Computed values

r²SCAN predicts that Cu₃Zr₂Sc₃ (space group Immm, #71) has a shear modulus of 39.8 GPa, a tensile modulus of 105 GPa, a Poisson's ratio (μ) of 0.31, a ρ_calc of 5.64 g/cc, a bulk modulus of elasticity of 92.8 GPa and a Ranganathan–Ostoja-Starzewski anisotropy index of 0.15.
HSE06 gives liberite (BeLi₂SiO₄) a computed minimum direct energy gap of 8.32 eV.
CHGNet 0.3.0 (machine-learned potential) gives ScTi7In2C4P2 (space group Cm) (close pair) a pair interaction energy (negative = attractive) of 0.176 eV.
r2SCAN with HSE06 band edges predicts that a lithium-on-niobium antisite (LiNb) in NbLi₃O₄ (space group P2/c, #13) has a number of unpaired electrons in the -3 charge state of 1 and a number of unpaired electrons in the -4 charge state of 0.00.
r²SCAN gives AuNi₄Sc (space group F-43m, #216) a volume magnetization μ0M of 0.19 T and a spin polarization ratio at the Fermi level of -61 %.
r²SCAN gives the (0001) Ga₂CaAs₂ surface (space group P6₃/mmc, #194) (Ga termination above As) an unoccupied surface-state depth (Ec − Ess) of 0.46 eV and an isotropic surface stress f (tensile positive) of -0.8 N/m.
PBE0 predicts that the oxygen–germanium complex (Oᵢ–Ge_{Zr}) in m-ZrO₂ has a binding energy Eb for Ge_{Zr}⁰ + Oᵢ²⁺ → (Ge_{Zr}–Oᵢ)²⁺ (isolated defects minus complex) of 0.56 eV, a binding energy Eb for Ge_{Zr}⁰ + Oᵢ⁺ → (Ge_{Zr}–Oᵢ)⁺ (isolated defects minus complex) of 0.66 eV, a binding energy Eb for Ge_{Zr}⁰ + Oᵢ⁰ → (Ge_{Zr}–Oᵢ)⁰ (isolated defects minus complex) of 0.47 eV, a binding energy Eb for Ge_{Zr}⁰ + Oᵢ²⁻ → (Ge_{Zr}–Oᵢ)²⁻ (isolated defects minus complex) of 0.40 eV and a binding energy Eb for Ge_{Zr}²⁻ + Oᵢ²⁻ → (Ge_{Zr}–Oᵢ)⁴⁻ (isolated defects minus complex) of -0.18 eV.
r²SCAN gives Al₈La₃Sr (space group P3m1, #156) a mean Bader basin volume V_Bader of Sr of 18.7 Å^3, a mean Bader basin volume V_Bader of La of 24.0 Å^3 and a mean Bader basin volume V_Bader of Al of 22.8 Å^3.
r²SCAN predicts that NbNi4As2 (space group P42/mnm) has an As 4p PDOS per atom integrated over occupied states of 3.8 and an arsenic 4p band centre (filled states only, Fermi level at zero) of -5.48 eV.
HSE06 gives RuAcSiH (space group P4/nmm, #129) a computed energy band gap of 0.00 eV.
r²SCAN predicts that PtBaTeO₆ (space group P312, #149) has a bulk modulus B0 of 103 GPa.
r2SCAN with HSE06 band edges gives substitutional yttrium on the carbon site (YC) in 4H-SiC (Wyckoff position 2a (0, 0, 0.19)) (remark: further charges may be stable) a (3+/2+) defect level above the top of the valence band of 1.28 eV, a (3+/2+) defect level below the bottom of the conduction band of 1.87 eV, a (2+/+) defect level above the top of the valence band of 2.09 eV, a (2+/+) defect level below the bottom of the conduction band of 1.05 eV, a (+/-) defect level above the top of the valence band of 2.62 eV and a (+/-) defect level below the bottom of the conduction band of 0.52 eV.
r²SCAN predicts that Ag3P11 (space group Cm) (+2% biaxial strain in the (100) plane) has an E_onset (α = 10 μm⁻¹) of 2.001 eV, a R at 589 nm of 37.41 %, an index of refraction at 589 nm of 4.056, an imaginary part of the refractive index at 589 nm of 0.601, an index of refraction at 193 nm of 1.865 and an imaginary part of the refractive index at 193 nm of 2.090.
r²SCAN gives CuBSe₂ (space group C2/m, #12) (at a temperature of 600 K) (remark: metallic, and in good metals electrons carry most of the heat; the lattice part leaves out scattering by electrons, so may be too high) a single-grain lattice thermal conductivity κl (a axis, 100 nm grain) of 0.97 W m⁻¹ K⁻¹, a κL along b in a single 100 nm grain of 0.63 W m⁻¹ K⁻¹ and an intragranular κ_lat along the c axis (grain size 100 nm) of 1.2 W m⁻¹ K⁻¹.
r2SCAN with HSE06 band edges predicts that the tellurium vacancy (VTe) in marcasite FeTe₂ (space group Pnnm, #58) (remark: further charges may be stable) has a zero-phonon line for hole capture in charge state -2 of 0.65 eV, a relaxation energy E_rel (hole capture, initial charge -2) of 0.11 eV, a mean phonon energy Eph for capture of a hole by the -2 charge state of 22 meV, a Huang–Rhys factor (lower bound) for hole capture in the -2 charge state of 5.3, a classical energy barrier for hole capture by multiphonon emission at charge -2 of 0.63 eV and a PL band maximum ħω_max for radiative capture of a VBM hole in charge state -2 of 0.54 eV.
HSE06 gives interstitial Ti in Hf7TiO16 (space group P1) a (4+/3+) defect level above the top of the valence band of 2.79 eV and a (4+/3+) defect level below the bottom of the conduction band of 1.96 eV.
r²SCAN predicts that NiCuSe₂ (space group P-1, #2) has a spectral reflectance R(λ) at 450 nm of 39 %, a spectral reflectance R(λ) at 550 nm of 47 %, a spectral reflectance R(λ) at 633 nm of 50 % and a spectral reflectance R(λ) at 650 nm of 52 %.
r²SCAN gives SnV3S6 (space group P63/mcm) a minimum vanadium–sulfur bond distance d_min of 2.37 Å and a minimum tin–sulfur bond distance d_min of 2.84 Å.
r²SCAN gives TiCuKSeS₂ (space group P2₁/m, #11) a volume-normalized absorption cross section of a small nanosphere in water (400–700 nm) of 13 μm²/μm³ and a volume-normalized absorption cross section of a small nanosphere in water (700–1350 nm) of 2.5 μm²/μm³.
r2SCAN+U predicts that MnCsP₄O₁₂ (space group P2₁, #4) (remark: without LO-TO splitting) has a highest phonon wavenumber at q = 0 (without LO–TO splitting) of 1329 cm⁻¹.
r²SCAN gives ZnRh₂Cr (space group P4/mmm, #123) a real part of the dielectric function at 633 nm of -2.7 and an imaginary part of the dielectric constant at a wavelength of 633 nm of 34.
r2SCAN+U gives Ni₃TiSn₂P₆O₂₄ (space group R3, #146) a formation energy from the elements of -2.21 eV/atom.
r²SCAN gives the (01-12) AgYO₂ surface (space group R-3m, #166) (remark: perhaps lowered by a distortion) a surface energy of 0.61 J/m^2.
r²SCAN predicts that Y3Ru3Ga (space group Cmcm) has a formation energy from the elements of -0.45 eV/atom.
r²SCAN predicts that FeMnLa₂O₆ (space group P-1, #2) has a ⟨μ_spin(Mn)⟩ including induced moments of 3.14 μB and a ⟨μ_spin(Fe)⟩ including induced moments of 3.84 μB.
r²SCAN gives AlZn₂PtLa (space group Imm2, #44) an imaginary part of the dielectric constant due to interband transitions at 3 eV of 9.3 and an imaginary part of the dielectric constant due to interband transitions at 5 eV of 6.3.
r²SCAN predicts that the (210) surface of MgCd4O5 (space group I-4) (ending in O over MgCd4O3) has an O surface-atom displacement along the outward normal, referenced to the slab center of -0.04 Å.
r2SCAN+U predicts that Cr₂Al₄O₉ (space group P-3c1, #165) has an rms vibrational amplitude of aluminum in the c direction at 298 K of 0.055 Å, an rms displacement of Al perpendicular to c at 298 K of 0.054 Å, an rms vibrational amplitude of chromium in the c direction at 298 K of 0.050 Å, an rms displacement of Cr perpendicular to c at 298 K of 0.048 Å, an rms vibrational amplitude of oxygen in the c direction at 298 K of 0.060 Å and an rms displacement of O perpendicular to c at 298 K of 0.057 Å.
r2SCAN+SOC predicts that n-type carriers in BiLa₃O₄Se₃ (space group Amm2, #38) has a Seebeck coefficient at 900 K and a carrier concentration of 1e+18 cm⁻³ of -778 μV/K, a Seebeck coefficient at 900 K and a carrier concentration of 1e+19 cm⁻³ of -582 μV/K, a Seebeck coefficient at 900 K and a carrier concentration of 1e+20 cm⁻³ of -385 μV/K and a Seebeck coefficient at 900 K and a carrier concentration of 1e+21 cm⁻³ of -197 μV/K.
r2SCAN+U predicts that Cs3VOF5 (space group I4mm) has an E_above_hull of 0.0 meV/atom and a ρ_calc of 4.44 g/cc.
r²SCAN gives Ga₃Fe₅ (space group Cmmm, #65) a shear modulus of 50.1 GPa, a tensile modulus of 135 GPa, a Poisson's ratio (μ) of 0.34, a ρ_calc of 7.98 g/cc, a bulk modulus of elasticity of 144 GPa and a Ranganathan–Ostoja-Starzewski anisotropy index of 7.9.
PBEsol gives InAgMg₂Se₄ (space group I-42m, #121) ((100) plane strained biaxially by -1.5%) a lowest zone-centre optic mode frequency (negative when imaginary) of 40.17 cm⁻¹.